Simulation summary

* Ba₂LaCu₂TaO₈ (P4/mmm): DFT-r2SCAN electric field gradient (EFG) Vzz at barium nuclei 3.66 ×10²¹ V/m², Ba quadrupolar asymmetry parameter ηQ 0.00, Ba quadrupolar coupling magnitude 20.9 MHz, highest nuclear quadrupole resonance frequency of barium 10.4 MHz, electric field gradient (EFG) Vzz at lanthanum nuclei -8.48 ×10²¹ V/m², La quadrupolar asymmetry parameter ηQ 0.00
* CsSc5S8 (C2/m): DFT-r2SCAN electric field gradient (EFG) Vzz at cesium nuclei 9.21 ×10²¹ V/m², Cs quadrupolar asymmetry parameter ηQ 0.59, Cs quadrupolar coupling magnitude 0.764 MHz, highest nuclear quadrupole resonance frequency of cesium 0.158 MHz
* SrPtSn₂Si (I4mm): DFT-r2SCAN electric field gradient (EFG) Vzz at strontium nuclei 3.02 ×10²¹ V/m², Sr quadrupolar asymmetry parameter ηQ 0.00, Sr quadrupolar coupling magnitude 22.2 MHz, highest nuclear quadrupole resonance frequency of strontium 3.71 MHz, electric field gradient (EFG) Vzz at tin nuclei 18.9 ×10²¹ V/m², Sn quadrupolar asymmetry parameter ηQ 0.38
* Cs3Hg2CdCl9 (P-3m1): r2SCAN+rVV10 electric field gradient (EFG) Vzz at cadmium nuclei 0.191 ×10²¹ V/m², Cd quadrupolar asymmetry parameter ηQ 0.00
* FeNi₄Zn (C2/m): DFT-r2SCAN electric field gradient (EFG) Vzz at iron nuclei 1.81 ×10²¹ V/m², Fe quadrupolar asymmetry parameter ηQ 0.50, electric field gradient (EFG) Vzz at zinc nuclei 2.54 ×10²¹ V/m², Zn quadrupolar asymmetry parameter ηQ 0.11, Zn quadrupolar coupling magnitude 7.48 MHz, highest nuclear quadrupole resonance frequency of zinc 2.24 MHz
* Y₃Mg₃Ir₂Pd (P-62m): DFT-r2SCAN electric field gradient (EFG) Vzz at palladium nuclei 2.50 ×10²¹ V/m², Pd quadrupolar asymmetry parameter ηQ 0.00, Pd quadrupolar coupling magnitude 39.9 MHz, highest nuclear quadrupole resonance frequency of palladium 12.0 MHz
* NH₄NaPO₃F·H₂O (Pc): r2SCAN+rVV10 electric field gradient (EFG) Vzz at sodium nuclei -0.84 ×10²¹ V/m², Na quadrupolar asymmetry parameter ηQ 0.57, Na quadrupolar coupling magnitude 2.12 MHz, highest nuclear quadrupole resonance frequency of sodium 1.12 MHz, electric field gradient (EFG) Vzz at phosphorus nuclei 8.87 ×10²¹ V/m², P quadrupolar asymmetry parameter ηQ 0.07
* Ba2Pt4CuAs3 (P-4m2): DFT-r2SCAN electric field gradient (EFG) Vzz at barium nuclei -2.30 ×10²¹ V/m², Ba quadrupolar asymmetry parameter ηQ 0.73, Ba quadrupolar coupling magnitude 13.1 MHz, highest nuclear quadrupole resonance frequency of barium 7.12 MHz, electric field gradient (EFG) Vzz at copper nuclei 2.22 ×10²¹ V/m², Cu quadrupolar asymmetry parameter ηQ 0.00